* TiV3 (space group #129): r2SCAN volume of the unit cell (8 atoms) 114.0 Å³
* Ba2SrCaSeS3 (space group Pm): PET-MAD-S 1.6 (machine-learned potential) volume of the unit cell 239.0 Å³, number of formula units Z 1